Computed values

## monoclinic La<sub>2</sub>Co<sub>2</sub>Ge in C2/c, no. 15
r2SCAN with spin–orbit coupling results
μ<sub>orb</sub> of La (spins ∥ b): -0.001 μ_B
μ<sub>orb</sub> of Co (spins ∥ b): 0.069 μ_B

## TaNbFe4 in F-43m
r2SCAN with spin–orbit coupling results
tantalum orbital moment m<sub>orb</sub> for S ∥ a: 0.016 μ_B
niobium orbital moment m<sub>orb</sub> for S ∥ a: -0.016 μ_B
iron orbital moment m<sub>orb</sub> for S ∥ a: 0.045 μ_B

## orthorhombic ZrCoZn<sub>2</sub> in Cmcm, no. 63
r2SCAN with spin–orbit coupling results
μ<sub>orb</sub> of Co (spins ∥ b): 0.072 μ_B
cobalt orbital moment m<sub>orb</sub> for S ∥ a: 0.060 μ_B

## tetragonal Sc<sub>2</sub>Mn in I4/mmm, no. 139
r2SCAN with spin–orbit coupling results
Sc orbital magnetic moment (spin quantization axis along c): -0.002 μ_B
scandium orbital moment m<sub>orb</sub> for S ∥ a: -0.001 μ_B

## hexagonal Ti<sub>2</sub>Co<sub>3</sub>Si in P6<sub>3</sub>/mmc, no. 194
r2SCAN with spin–orbit coupling results
Ti orbital magnetic moment (spin quantization axis along c): -0.001 μ_B

## tetragonal LaMoMnSi<sub>2</sub> in I-4m2, no. 119
r2SCAN with spin–orbit coupling results
Mo orbital magnetic moment (spin quantization axis along c): -0.031 μ_B

## orthorhombic TaFeNiPt in Pmmm, no. 47
r2SCAN with spin–orbit coupling results
μ<sub>orb</sub> of Ta (spins ∥ b): -0.013 μ_B
Ta orbital magnetic moment (spin quantization axis along c): -0.029 μ_B
Fe orbital magnetic moment (spin quantization axis along c): 0.077 μ_B

## tetragonal Fe<sub>4</sub>NiPd<sub>15</sub> in P4/mmm, no. 123
r2SCAN with spin–orbit coupling results
Ni orbital magnetic moment (spin quantization axis along c): 0.074 μ_B
nickel orbital moment m<sub>orb</sub> for S ∥ a: 0.088 μ_B

## tetragonal ordered Zr<sub>0.5</sub>Ti<sub>0.5</sub>Mn in P4/mmm, no. 123
r2SCAN with spin–orbit coupling results
Ti orbital magnetic moment (spin quantization axis along c): -0.009 μ_B

## tetragonal La<sub>2</sub>FeAuC in P4/mmm, no. 123
r2SCAN with spin–orbit coupling results
Fe orbital magnetic moment (spin quantization axis along c): 0.053 μ_B
Au orbital magnetic moment (spin quantization axis along c): -0.012 μ_B
iron orbital moment m<sub>orb</sub> for S ∥ a: 0.030 μ_B

## tetragonal TiCr<sub>2</sub>Ni<sub>9</sub> in P4/mmm, no. 123
r2SCAN with spin–orbit coupling results
Ti orbital magnetic moment (spin quantization axis along c): -0.003 μ_B
titanium orbital moment m<sub>orb</sub> for S ∥ a: -0.004 μ_B

## tetragonal La<sub>2</sub>CoAuN in P4/mmm, no. 123
r2SCAN with spin–orbit coupling results
cobalt orbital moment m<sub>orb</sub> for S ∥ a: 0.087 μ_B

## orthorhombic BaCuMnS<sub>3</sub> in Cmcm, no. 63
r2SCAN with spin–orbit coupling results
copper orbital moment m<sub>orb</sub> for S ∥ a: 0.016 μ_B
μ<sub>orb</sub> of Cu (spins ∥ b): 0.015 μ_B

## CsCrW2O8 in P-3m1
r2SCAN with spin–orbit coupling results
m<sub>orb</sub>(Cr) for M ∥ [0.50 1 0.02]: -0.044 μ_B

## orthorhombic FeNi in Pmmn, no. 59
r2SCAN with spin–orbit coupling results
nickel orbital moment m<sub>orb</sub> for S ∥ a: 0.042 μ_B
Ni orbital magnetic moment (spin quantization axis along c): 0.050 μ_B

## orthorhombic NaMn<sub>2</sub>CrF<sub>8</sub> in Cmmm, no. 65
r2SCAN with spin–orbit coupling results
Cr orbital magnetic moment (spin quantization axis along c): -0.027 μ_B
μ<sub>orb</sub> of Cr (spins ∥ b): -0.026 μ_B

## trigonal Ta<sub>2</sub>VTe<sub>2</sub>Se<sub>4</sub> in P3m1, no. 156
r2SCAN with spin–orbit coupling results
V orbital magnetic moment (spin quantization axis along c): 0.003 μ_B

## cubic ScVFe<sub>4</sub> in F-43m, no. 216
r2SCAN with spin–orbit coupling results
scandium orbital moment m<sub>orb</sub> for S ∥ a: -0.003 μ_B
vanadium orbital moment m<sub>orb</sub> for S ∥ a: -0.038 μ_B
iron orbital moment m<sub>orb</sub> for S ∥ a: 0.038 μ_B

## K2MnBr5 in I4mm
r2SCAN with spin–orbit coupling results
Mn orbital magnetic moment (spin quantization axis along c): 0.023 μ_B

## Cs2KGdCl6 in Fm-3m
r2SCAN with spin–orbit coupling results
gadolinium orbital moment m<sub>orb</sub> for S ∥ a: 0.013 μ_B

## antiperovskite Mn3InN in Pm-3m
r2SCAN with spin–orbit coupling results
In orbital magnetic moment (spin quantization axis along c): -0.001 μ_B
N orbital magnetic moment (spin quantization axis along c): -0.003 μ_B
indium orbital moment m<sub>orb</sub> for S ∥ a: -0.003 μ_B
nitrogen orbital moment m<sub>orb</sub> for S ∥ a: 0.000 μ_B

## rhombohedral BiCrS<sub>2</sub> in R-3m, no. 166
r2SCAN with spin–orbit coupling results
chromium orbital moment m<sub>orb</sub> for S ∥ a: -0.022 μ_B

## cubic TaFe<sub>4</sub>Cu in F-43m, no. 216
r2SCAN with spin–orbit coupling results
tantalum orbital moment m<sub>orb</sub> for S ∥ a: -0.061 μ_B
iron orbital moment m<sub>orb</sub> for S ∥ a: 0.056 μ_B
copper orbital moment m<sub>orb</sub> for S ∥ a: 0.003 μ_B

## CrRhAs2 in Pmn21
r2SCAN with spin–orbit coupling results
Rh orbital magnetic moment (spin quantization axis along c): 0.005 μ_B
μ<sub>orb</sub> of Rh (spins ∥ b): 0.006 μ_B